triclinic OsY$_{6}$I$_{10}$ (P-1, #2) by DFT-HSE06 => calculated energy band gap 0.68 eV
orthorhombic BiRbF$_{4}$ (Pmmn, #59) by r2SCAN shifted to the HSE06 gap + spin-orbit coupling => direct optical absorption onset E$_{onset}$ at 1 μm⁻¹ 5.85 eV, calculated absorption edge offset above E$_{g}$ 0.12 eV, direct optical absorption onset E$_{onset}$ at 10 μm⁻¹ 5.85 eV, direct contribution to the absorption coefficient at 589 nm 0.00 per μm, maximum theoretical PV efficiency for a 0.5-micrometer-thick absorber (direct absorption only) 0.0 %
monoclinic NiKO$_{2}$ (C2/c, #15) by r2SCAN+U => volumetric mass density 3.03 g/cm³
tetragonal CaF$_{2}$ (calcium fluoride) (P4$_{2}$/mnm, #136) by DFT-r2SCAN => vibrational Helmholtz energy A$_{vib}$ at 50 K 45 meV/atom, vibrational Helmholtz energy A$_{vib}$ at 100 K 43 meV/atom, vibrational Helmholtz energy A$_{vib}$ at 200 K 29 meV/atom, vibrational Helmholtz energy A$_{vib}$ at 298 K 7 meV/atom, vibrational Helmholtz energy A$_{vib}$ at 600 K -103 meV/atom, vibrational Helmholtz energy A$_{vib}$ at 1000 K -306 meV/atom
orthorhombic Ac$_{3}$GeSe$_{2}$ (Immm, #71) by DFT-r2SCAN => ΔH$_{f}$ -1.85 eV per atom
rhombohedral RhSiTe$_{3}$ (R-3, #148) by r2SCAN+rVV10 and r2SCAN => electron polaron coupling constant α 0.037, binding energy of the electron polaron 0.63 meV, m*$_{pol}$ (electron) 0.30 m_0, valence-band Fröhlich constant 0.093, binding energy of the hole polaron 1.6 meV, polaron-renormalised hole mass 1.5 m_0
BaRh2(SeO3)4 (P2/c) by DFT-r2SCAN => first-order pressure coefficient of the electronic gap 42.4 meV/GPa, calculated band-gap deformation potential dE_g/d ln V -2.53 eV, calculated change in the smallest direct energy gap per unit volumetric strain -0.95 eV, inverse volume compressibility 59.6 GPa
orthorhombic Ga$_{4}$Pd$_{5}$Ba$_{2}$ (Fmmm, #69) by DFT-r2SCAN => modulus of elasticity in shear 28.0 GPa, elastic modulus 74.9 GPa, Poisson coefficient 0.34, volumetric mass density 7.88 g/cm³, inverse volume compressibility 73.0 GPa, universal elastic anisotropy (A$_{U}$) 1.0
β-strontium cyanamide, Si$_{\mathrm{N}}$ defect, at the defect's most favorable μ limit by r2SCAN with HSE06 band edges (remark: further charges may be stable) => defect formation energy at the valence band maximum (q = +2) 1.65 eV, defect formation energy at the valence band maximum (q = +1) 2.97 eV, defect formation energy at the valence band maximum (q = 0) 4.75 eV, defect formation energy at the valence band maximum (q = -1) 7.30 eV
orthorhombic Ga$_{4}$MgBa$_{3}$ (Pmmn, #59) by DFT-r2SCAN => interband contribution to ε$_{2}$ at 0.5 eV 20, interband contribution to ε$_{2}$ at 0.75 eV 20, interband contribution to ε$_{2}$ at 1 eV 26, interband contribution to ε$_{2}$ at 1.25 eV 27, interband contribution to ε$_{2}$ at 1.5 eV 25, interband contribution to ε$_{2}$ at 2 eV 21
orthorhombic Al$_{2}$Zn$_{3}$Ba (Cmcm, #63) by Meep, on r2SCAN => dense-line contrast of the mask 94.3 %, reticle-induced offset in best focus between two pitches 19.0 nm
monoclinic Zn$_{2}$MoO$_{7}$Te (P2$_{1}$, #4), at the r²SCAN equilibrium geometry by QSGW => calculated minimum vertical gap between the valence and conduction bands 6.75 eV